Simulation summary

Task: estimate the HSE06 with spin-orbit coupling result for BiCd2O2(AsO4) in Cmc21.
Answer: band gap with spin-orbit coupling in HSE06 3.77 eV, spin splitting at the valence edge in HSE06 0.000 meV, Rashba coefficient of the valence edge in HSE06 0.01 eV Å, spin splitting at the conduction edge in HSE06 48 meV, valley splitting of the valence edge in HSE06 0.000 meV and excess of the least direct gap over the band gap with spin-orbit coupling in HSE06 0.03 eV

Task: estimate the HSE06 with spin-orbit coupling result for Ag2HgGa2Te5 in Cm.
Answer: band gap with spin-orbit coupling in HSE06 0.36 eV, spin splitting at the valence edge in HSE06 15 meV, Rashba coefficient of the valence edge in HSE06 0.82 eV Å, share of the valence edge's spins on one axis in HSE06 81 %, overall share of the valence edge's spins on one axis in HSE06 74 % and spin splitting at the conduction edge in HSE06 5 meV

Task: estimate the HSE06 with spin-orbit coupling result for Tl4SnTe2Se in I4cm.
Answer: band gap with spin-orbit coupling in HSE06 0.32 eV, spin splitting at the valence edge in HSE06 1 meV, Rashba coefficient of the valence edge in HSE06 0.14 eV Å, share of the valence edge's spins on one axis in HSE06 50 %, overall share of the valence edge's spins on one axis in HSE06 50 % and spin splitting at the conduction edge in HSE06 0.000 meV

Q: What does HSE06 with spin-orbit coupling give for Pb2PoO3(TeO3) in P21?
A: The band gap with spin-orbit coupling in HSE06 is 3.07 eV, the spin splitting at the valence edge in HSE06 is 68 meV, the spin splitting at the conduction edge in HSE06 is 132 meV, the Rashba coefficient of the conduction edge in HSE06 is 1.04 eV Å, the share of the conduction edge's spins on one axis in HSE06 is 72 % and the overall share of the conduction edge's spins on one axis in HSE06 is 66 %.